First-principles data

With r2SCAN, we obtain for Mg3Zn3S4Se2 [P3m1, trigonal] a volume of the unit cell of 266.5 Å³, a number of formula units Z of 1 and a volume per atom of 22.21 Å³. Calculations on S [P3221] with SCAN+rVV10 yield a unit cell volume (3 atoms) of 74.16 Å³ and a volume per atom of 24.72 Å³. With PW91, we obtain for ZrTaC2 [P4/mmm, tetragonal] a cell volume (Z = 1) of 48.09 Å³ and a volume per atom of 12.02 Å³. Calculations on Hf3Re2Zn [P4/mmm] with r2SCAN yield a unit cell volume (6 atoms) of 106.3 Å³ and a volume per atom of 17.72 Å³. With r2SCAN, we obtain for Mg3Hg [R32, rhombohedral] a unit cell volume (hexagonal axes) of 1555 Å³, a number of formula units Z of 18 and a volume per atom of 21.60 Å³. Calculations on YCuOS [P4/nmm, tetragonal] with LDA yield a volume of the unit cell of 113.1 Å³, a number of formula units Z of 2 and a volume per atom of 14.13 Å³. With PBEsol, we obtain for SnIrF6 [R-3, rhombohedral] a volume of the conventional unit cell (hexagonal axes) of 352.7 Å³ and a number of formula units Z of 3. Calculations on Nb2Cu [P4/nmm, tetragonal] with r2SCAN yield a unit-cell volume of 96.38 Å³ and a number of formula units Z of 2. Calculations on VMoSi2 [Pmm2, orthorhombic] with PBEsol yield a volume of the unit cell of 54.58 Å³, a number of atoms in the cell of 4 and a volume per atom of 13.64 Å³. With r²SCAN+rVV10, we obtain for Zr2S2SeTe [P3m1, trigonal] a cell volume (6 atoms) of 153.2 Å³. Calculations on ZrZn2Al [P4/mmm, tetragonal] with PBEsol yield a unit cell volume (Z = 1) of 64.89 Å³. Calculations on SrVO3 [R-3m] with r2SCAN (remark: doubtful: the cells may be in different spin or electronic states, so their differences needn't come from the stated change) yield a unit cell volume (hexagonal axes) of 168.3 Å³ and a number of formula units Z of 3.